1. Hf-Ni-Ga compound HfNiGa (space group #190): DFT-r2SCAN Hf 5d partial density of states at the Fermi level per eV per Hf atom 0.46, Ni 3d partial density of states at the Fermi level per eV per Ni atom 0.29, Ga 4s partial density of states at the Fermi level per eV per Ga atom 0.014, Ga 4p partial density of states at the Fermi level per eV per Ga atom 0.16